DFT results

As3B2Ga2N [No. 38]; vdW-DF3-opt1; cell volume: 245.1 Å³; number of formula units Z: 2
AlCl6I3 [No. 15]; r2SCAN; unit cell volume (80 atoms): 2811 Å³
Sc3Sn7 [No. 65]; r2SCAN; conventional cell volume (Z = 2): 474.8 Å³
CaF6Ge [No. 148]; r2SCAN; volume of the unit cell (hexagonal axes): 344.6 Å³; number of formula units Z: 3
SiTa [No. 62]; PBEsol; unit cell volume: 120.5 Å³; number of formula units Z: 4
La3Nb3O14Sr2 [No. 5]; r2SCAN; unit cell volume (44 atoms): 640.6 Å³
Au2O3Sn [No. 19]; HSE06; volume of the unit cell (24 atoms): 398.6 Å³
Ba2N8Si5 [No. 31]; r2SCAN; unit cell volume: 378.3 Å³; number of formula units Z: 2; volume per atom: 12.61 Å³
GeMg2O8Sn2 [No. 5]; AM05; unit cell volume (26 atoms): 309.5 Å³
F6LaLu [No. 10]; PBEsol (remark: doubtful); cell volume V (8 atoms): 124.8 Å³
In2Ga3AlN6 [P3m1]; SevenNet-l3i5 (machine-learned potential); volume of the unit cell: 155.6 Å³; number of atoms in the cell: 12; volume per atom: 12.96 Å³
CGeSn4 [No. 8]; r2SCAN; volume of the unit cell: 308.9 Å³; number of atoms in the cell: 12
CrCuO6Te [No. 102]; r²SCAN+U; unit cell volume: 185.8 Å³; number of atoms in the cell: 18
Al4As5GaInSb [No. 8]; GAM; unit cell volume (Z = 2): 632.1 Å³; volume per atom: 26.34 Å³
AsKLi2 [No. 59]; PBEsol+D3; cell volume: 176.1 Å³; number of formula units Z: 2
C3Ta2W [No. 12]; PET-OMAD-S (machine-learned potential); unit cell volume: 257.0 Å³; number of formula units Z: 4
Ca2CdO3 [No. 15]; HSE06; unit cell volume: 326.2 Å³; number of atoms in the cell: 24; volume per atom: 13.59 Å³
CGe [No. 8]; PBE; unit cell volume: 174.4 Å³; number of atoms in the cell: 12
Si8W [No. 139]; HSE06; volume of the conventional unit cell: 248.5 Å³; number of formula units Z: 2
CsCuO [I4/mmm]; r²SCAN+rVV10; unit cell volume: 570.0 Å³; number of atoms in the cell: 24; volume per atom: 23.75 Å³
Rb2TaOF5 [I4]; r²SCAN+rVV10; cell volume (Z = 2): 331.7 Å³
GePbSiSn [No. 25]; PBEsol; cell volume V: 349.1 Å³; number of atoms in the cell: 12; volume per atom: 29.09 Å³
Ba2LaO6Ta [No. 12]; PBEsol; unit cell volume (Z = 2): 316.9 Å³
VCuO4 [Imma]; LDA; unit cell volume (24 atoms): 240.7 Å³
As4Sr3 [No. 43]; r²SCAN+rVV10; conventional cell volume (56 atoms): 1584 Å³
CoGeLa [No. 129]; r2SCAN; unit cell volume: 127.0 Å³; number of atoms in the cell: 6
Al3As2Sb [P63mc]; MACE-MPA-0+D3(BJ) (machine-learned potential); unit cell volume (12 atoms): 294.5 Å³
Li2US4 [Imma]; r2SCAN; unit-cell volume (Z = 4): 605.4 Å³
B6Yb [No. 221]; vdW-DF3-opt2; unit cell volume (7 atoms): 69.02 Å³
AlAsBiIn [No. 160]; SevenNet-l3i5 (machine-learned potential); unit cell volume (hexagonal axes, Z = 3): 383.0 Å³
As3GeInZn [No. 122]; r2SCAN; cell volume: 1174 Å³; number of formula units Z: 8
Ti13Ni2 [P-1]; r²SCAN+rVV10; volume of the unit cell: 240.5 Å³; number of atoms in the cell: 15; volume per atom: 16.03 Å³